Computed values

Task: estimate the r²SCAN result for Gd2S3-type Y2O3.
Answer: conventional cell volume (20 atoms) 256.2 Å³

Task: estimate the PBE+D3(BJ) result for ZrSnS2Se2 (Pm).
Answer: conventional cell volume (Z = 1) 142.8 Å³

Task: estimate the rVV10 result for GaB2N2P (Amm2).
Answer: conventional cell volume (Z = 4) 324.9 Å³

Q: What does PET-OMAD-S (machine-learned potential) give for ZnAgScY (F-43m)?
A: The conventional cell volume is 330.0 Å³ and the number of formula units Z is 4.

Q: What does HSE06 give for eta-Ti3N2 (R-3m)?
A: The conventional cell volume (hexagonal axes) is 164.3 Å³ and the number of formula units Z is 3.

Q: What does PBEsol give for cubic HfSrO3?
A: The conventional cell volume is 68.71 Å³ and the number of formula units Z is 1.

Task: estimate the MACE-MPA-0 (machine-learned potential) result for Zr2PbBaO6 (Amm2).
Answer: conventional cell volume (Z = 2) 306.8 Å³ and volume per atom 15.34 Å³

Q: What does SG4 give for PtZrSi2 (R-3m)?
A: The conventional cell volume (hexagonal axes, Z = 3) is 192.3 Å³.